Simulation summary

formula, space group, method, K_0 [GPa]
CuLi2As, "P63/mmc, hexagonal", r²SCAN, 57